We ran EV93 on a sheet of In2Ga2S3Se (space group Cm) (1 layer) (remark: doubtful) and found that its surface ionisation energy is 5.92 eV. We ran r2SCAN on Fe2UO6(11-20) surface (space group P-31m) and found that its surface ionisation energy is 6.32 eV.